DFT results

When the 193Ir Mössbauer spectrum of Ba2IrGa6 (P-3m1) is calculated with r²SCAN, the isomer shift at Ir nuclei with respect to a metallic Ir absorber is 0.41 mm/s.

We ran r²SCAN on the 193Ir Mössbauer spectrum of IrPdGa2 (P4/mmm) and found that its isomer shift at Ir nuclei with respect to a metallic Ir absorber is -0.82 mm/s.

We ran r²SCAN on the 193Ir Mössbauer spectrum of YRhIrB2 (I-4m2) and found that its isomer shift at Ir nuclei with respect to a metallic Ir absorber is 0.60 mm/s.

We ran r²SCAN on the 193Ir Mössbauer spectrum of FeRh2Ir2 (Immm) and found that its isomer shift at Ir nuclei with respect to a metallic Ir absorber is 0.63 mm/s.

When the 193Ir Mössbauer spectrum of SrMnIrO6 (P312) is calculated with r²SCAN, the isomer shift at Ir nuclei with respect to a metallic Ir absorber is 0.83 mm/s.

We ran r²SCAN on the 193Ir Mössbauer spectrum of Ca2IrInC (P4/mmm) and found that its isomer shift at Ir nuclei with respect to a metallic Ir absorber is 1.18 mm/s.

When the 193Ir Mössbauer spectrum of LaMg8Ir4 (I4/mmm) is calculated with r²SCAN, the isomer shift at Ir nuclei with respect to a metallic Ir absorber is 0.39 mm/s.

We ran r²SCAN on the 193Ir Mössbauer spectrum of MgZrIr (Pnma) and found that its isomer shift at Ir nuclei with respect to a metallic Ir absorber is 1.87 mm/s.

We ran r²SCAN on the 193Ir Mössbauer spectrum of Ti2RhIr (Fm-3m) and found that its isomer shift at Ir nuclei with respect to a metallic Ir absorber is 1.94 mm/s.

We ran r²SCAN on the 193Ir Mössbauer spectrum of Sc3Ir2CuAl3 (P-62m) and found that its isomer shift at Ir nuclei with respect to a metallic Ir absorber is 1.90 mm/s.

We ran r²SCAN on the 193Ir Mössbauer spectrum of Mg2IrZn2 (C2/c) and found that its isomer shift at Ir nuclei with respect to a metallic Ir absorber is -0.10 mm/s.

When the 193Ir Mössbauer spectrum of ScNiIr2 (P4/mmm) is calculated with r²SCAN, the isomer shift at Ir nuclei with respect to a metallic Ir absorber is 0.99 mm/s.

When the 193Ir Mössbauer spectrum of CoIrP (F-43m) is calculated with r²SCAN, the isomer shift at Ir nuclei with respect to a metallic Ir absorber is -0.04 mm/s and the quadrupolar splitting for Ir is 0.00 mm/s.

We ran r²SCAN on the 193Ir Mössbauer spectrum of Ta7Ir6 (R-3m) and found that its isomer shift at Ir nuclei with respect to a metallic Ir absorber is 1.23 mm/s.

When the 193Ir Mössbauer spectrum of La5IrGa2 (Pbam) is calculated with r²SCAN, the isomer shift at Ir nuclei with respect to a metallic Ir absorber is 3.21 mm/s.

We ran r2SCAN+rVV10 on the 193Ir Mössbauer spectrum of InIrF6 (C2/m) and found that its isomer shift at Ir nuclei with respect to a metallic Ir absorber is -3.07 mm/s.

When the 193Ir Mössbauer spectrum of Rb4IrO5 (I4) is calculated with r²SCAN, the isomer shift at Ir nuclei with respect to a metallic Ir absorber is 0.88 mm/s.

We ran r²SCAN on the 193Ir Mössbauer spectrum of Hf3Ir2Zn (Cmmm) and found that its isomer shift at Ir nuclei with respect to a metallic Ir absorber is 1.52 mm/s.

When the 193Ir Mössbauer spectrum of FeIrPd (P4/nmm) is calculated with r²SCAN, the isomer shift at Ir nuclei with respect to a metallic Ir absorber is 0.26 mm/s.

When the 193Ir Mössbauer spectrum of Fe5RhIr2 (I4/mmm) is calculated with r²SCAN, the isomer shift at Ir nuclei with respect to a metallic Ir absorber is 0.33 mm/s.

We ran r²SCAN on the 193Ir Mössbauer spectrum of WIrPt (Imm2) and found that its isomer shift at Ir nuclei with respect to a metallic Ir absorber is 0.29 mm/s.

We ran r²SCAN on the 193Ir Mössbauer spectrum of Sc5Ni2Ir (I4/mcm) and found that its isomer shift at Ir nuclei with respect to a metallic Ir absorber is 2.55 mm/s.

When the 193Ir Mössbauer spectrum of Ba8IrPt2In (P2/m) is calculated with r²SCAN, the isomer shift at Ir nuclei with respect to a metallic Ir absorber is 3.06 mm/s.

When the 193Ir Mössbauer spectrum of Y3IrGa3Ge2 (P-62m) is calculated with r²SCAN, the isomer shift at Ir nuclei with respect to a metallic Ir absorber is 0.35 mm/s.